Simulation summary

compound & symmetry & method & result \\
\hline
HfZrGe₂O₈ & I4̄ & PBEsol & unit cell volume 248.2 Å³; number of formula units Z 2; volume per atom 10.34 Å³ \\
Ag₃NiSbO₅ & C2/m & r2SCAN & unit cell volume 539.2 Å³; number of atoms in the cell 40 \\
Ge₃Sn & R3̄m & GFN1-xTB (tight binding) & unit cell volume (hexagonal axes, 24 atoms) 632.3 Å³; volume per atom 26.35 Å³ \\
Sr₂NiAu & P6₃/mmc & r2SCAN+rVV10 & unit cell volume (8 atoms) 254.3 Å³; volume per atom 31.79 Å³ \\
MnCo₄Pt & P2/m & SevenNet-0 (machine-learned potential) & unit cell volume (Z = 1) 70.48 Å³; volume per atom 11.75 Å³ \\
TiPdGe & P-62m & PET-OMAD-S (machine-learned potential) & unit cell volume (Z = 3) 137.1 Å³ \\
SrMgPd₆ & P4/mmm & r2SCAN & unit cell volume 135.2 Å³; number of formula units Z 1; volume per atom 16.90 Å³ \\
Ti₃Ru & Fm3̄m & PBEsol & unit cell volume 240.4 Å³; number of atoms in the cell 16 \\
W₃Ru & Immm & PET-MAD-S 1.6 (machine-learned potential) & unit cell volume 123.2 Å³; number of formula units Z 2; volume per atom 15.40 Å³ \\
Ti₂PtCuAl₄ & Amm2 & PBEsol & unit cell volume 245.1 Å³; number of formula units Z 2 \\
BaHfH₆ & R3̄m & r2SCAN & unit cell volume (hexagonal axes) 219.6 Å³; number of formula units Z 3 \\
CaHF & F4̄3m & PBEsol+D3 & unit cell volume (Z = 4) 155.1 Å³ \\